First-principles data

[LDA] AsCu3Se4 [P-43m]: cell volume = 162.9 Å³, number of formula units Z = 1
[r2SCAN] BeCa2N2 [I4/mmm]: cell volume = 144.5 Å³, number of atoms in the cell = 10